Simulation summary

compound	symmetry	method	heat capacity at constant pressure at 300 K by r2SCAN [J/(mol K)]	expt.
orthorhombic SnZn6Nd2Ge2	#38	r2SCAN, quasi-harmonic to first order, at constant pressure, with the electrons' part, if any	275	-
tetragonal TcW4	#87	r2SCAN, quasi-harmonic to first order, at constant pressure, with the electrons' part, if any	122.0	-
trigonal Ni2ZrCaAs2	#164	r2SCAN, quasi-harmonic to first order, at constant pressure, with the electrons' part, if any	144.6	-
tetragonal NiNb4Ge	#97	r2SCAN, quasi-harmonic to first order, at constant pressure, with the electrons' part, if any	144.6	-
cubic Sm	#225	r2SCAN, quasi-harmonic to first order, at constant pressure, with the electrons' part, if any	25.7	Sm (trigonal, R-3m): heat capacity = 29.54 J/(mol K)
monoclinic Co3MnB4	#6	r2SCAN, quasi-harmonic to first order, at constant pressure, with the electrons' part, if any	152.0	-
tetragonal Ga2TeS2	#109	r2SCAN, quasi-harmonic to first order, at constant pressure, with the electrons' part, if any	114.5	-
HfSiO4	I41/amd	r2SCAN, quasi-harmonic to first order, at constant pressure, with the electrons' part, if any	100.2	-
NiSn(BO3)2	R-3	r2SCAN, quasi-harmonic to first order, at constant pressure, with the electrons' part, if any	156	-
CuInSnSe4	I-4	r2SCAN, quasi-harmonic to first order, at constant pressure, with the electrons' part, if any	168.7	-
Sm3Mg4Ga4	Immm	r2SCAN, quasi-harmonic to first order, at constant pressure, with the electrons' part, if any	266	-
stannite GaZn2CuS4	-	r2SCAN, quasi-harmonic to first order, at constant pressure, with the electrons' part, if any	180.8	-